{"compound": "La2Rh4CuSn3", "space_group": "P-4m2", "method": "DFT-r2SCAN", "energy above hull [meV/atom]": 46, "cohesive energy [eV/atom]": 5.02, "states at Fermi level [per eV per atom]": 0.51, "unenhanced Sommerfeld coefficient [mJ/(mol K²)]": 12.0, "density [g/cm³]": 8.82, "formation energy with spin-orbit coupling [eV/atom]": -0.691}
{"compound": "Fe2Pt3Zn", "space_group": "P4/mmm", "method": "DFT-r2SCAN", "energy above hull [meV/atom]": 5, "cohesive energy [eV/atom]": 5.07, "states at Fermi level [per eV per atom]": 0.46, "unenhanced Sommerfeld coefficient [mJ/(mol K²)]": 6.48, "density [g/cm³]": 15.07, "formation energy with spin-orbit coupling [eV/atom]": -0.413}
{"compound": "RuCo3Cu (11-20)", "space_group": "R3m", "system": "6.3 Å thick film", "method": "PBEsol+DMFT", "electronic heat capacity coefficient γ [mJ/(mol K²)]": 87.90}
{"compound": "La3In", "space_group": "P63/mmc", "method": "DFT-r2SCAN", "energy above hull [meV/atom]": 0.0, "cohesive energy [eV/atom]": 3.94, "states at Fermi level [per eV per atom]": 1.10, "unenhanced Sommerfeld coefficient [mJ/(mol K²)]": 10.40, "density [g/cm³]": 6.69}
{"compound": "MoWPt4", "space_group": "P6/mmm", "method": "PBEsol+DMFT", "electronic heat capacity coefficient γ [mJ/(mol K²)]": 10.812}
{"compound": "Ca5Au6Zn", "space_group": "Immm", "method": "DFT-r2SCAN", "energy above hull [meV/atom]": 84, "cohesive energy [eV/atom]": 3.41, "states at Fermi level [per eV per atom]": 0.52, "unenhanced Sommerfeld coefficient [mJ/(mol K²)]": 14.6, "density [g/cm³]": 9.04, "formation energy with spin-orbit coupling [eV/atom]": -0.711}
{"compound": "YAlO2S", "space_group": "P4mm", "method": "DFT-r2SCAN", "isochoric heat capacity (50 K) [J/(mol K)]": 9.0, "isochoric heat capacity (100 K) [J/(mol K)]": 34.5, "isochoric heat capacity (200 K) [J/(mol K)]": 75.5, "isochoric heat capacity (298 K) [J/(mol K)]": 96.5, "isochoric heat capacity (600 K) [J/(mol K)]": 116.0, "isochoric heat capacity (1000 K) [J/(mol K)]": 121.5}
{"compound": "KSr2Nb3O9", "space_group": "P-3m1", "method": "DFT-r2SCAN", "energy above hull [meV/atom]": 0.0, "cohesive energy [eV/atom]": 6.31, "states at Fermi level [per eV per atom]": 0.21, "unenhanced Sommerfeld coefficient [mJ/(mol K²)]": 7.2, "density [g/cm³]": 5.42}